Formula	Space group	Method	Result
TaAl₂Cu	P4/mmm	SevenNet-l3i5 (machine-learned potential)	volume of the unit cell (Z = 1) 59.39 Å³
RbNaTeCl6	P312	LDA	unit cell volume (Z = 1) 271.8 Å³
Ti₄CuAl	P4/mmm	EAM (force field)	conventional cell volume 100.3 Å³; number of formula units Z 1
ScIn₅O₈	R3̄m	r2SCAN+rVV10	unit-cell volume (hexagonal axes, Z = 3) 574.6 Å³
Li₂ZrBr₄Cl₂	Cc	r²SCAN	volume of the conventional unit cell (Z = 4) 967.3 Å³
Rb2CaMgH6	Fm-3m	r²SCAN	volume of the unit cell 631.2 Å³; number of formula units Z 4
ZrAlSe	P4/nmm	SCAN+rVV10	unit cell volume 118.1 Å³; number of atoms in the cell 6
AlIn₂GaP₄	P4̄2m	LDA	unit cell volume 177.9 Å³; number of formula units Z 1; volume per atom 22.24 Å³
NaScRuH₆	F4̄3m	r²SCAN	cell volume (Z = 4) 305.0 Å³; volume per atom 8.472 Å³
VCoSi	F4̄3m	LDA	volume of the unit cell (Z = 4) 151.6 Å³
PdAuCuSn₂	P3m1	PET-OMat-S (machine-learned potential)	cell volume 99.04 Å³; number of formula units Z 1
WMoO6	Pmn21	rev-vdW-DF2	unit cell volume 203.8 Å³; number of formula units Z 2; volume per atom 12.74 Å³
SrMg2H6	P4/mmm	vdW-DF-C09	unit cell volume 114.6 Å³; number of formula units Z 1
HgI	P6₃mc	rev-vdW-DF2	volume of the unit cell (4 atoms) 157.0 Å³; volume per atom 39.24 Å³
WGeSi	Cm	SevenNet-l3i5 (machine-learned potential)	cell volume (Z = 8) 349.2 Å³
Co₄Mn₅S₈Cl₂	P4̄m2	r2SCAN+rVV10	cell volume V 383.2 Å³; number of formula units Z 1; volume per atom 20.17 Å³
Sr5AsP7	Cm	PBEsol	unit cell volume 659.2 Å³; number of formula units Z 2; volume per atom 25.35 Å³
Ga₃AlSb₄	Amm2	r2SCAN+D3(BJ)-ATM	volume of the unit cell 458.1 Å³; number of formula units Z 2
Y₂Ge₃	Immm	r²SCAN	unit cell volume 218.0 Å³; number of atoms in the cell 10
Hf₂ZrTaSe₈	C2/m	PBE+D3(BJ)	conventional cell volume (24 atoms) 558.3 Å³; volume per atom 23.26 Å³
CsKScBiSe4	P2/m	PBEsol	cell volume (Z = 1) 233.4 Å³
C54 TiGe₂	-	PBEsol	unit-cell volume (Z = 8) 371.8 Å³; volume per atom 15.49 Å³
WMoS₃Se	P2/m	rVV10	volume of the unit cell 231.2 Å³; number of formula units Z 2; volume per atom 19.27 Å³
CsFeF₆	R3̄m	PBEsol	cell volume (hexagonal axes) 408.3 Å³; number of atoms in the cell 24; volume per atom 17.01 Å³